Calculated properties

We ran PBEsol on Rh5Cu (P4/mmm, #123) (at a pressure of 8 GPa) and found that its density of states within about 0.2 eV of the Fermi level is 1.230 states/eV per atom.
We ran r2SCAN on V8CrW (C2/m, #12) and found that its density of states within about 0.2 eV of the Fermi level is 1.342 states/eV per atom.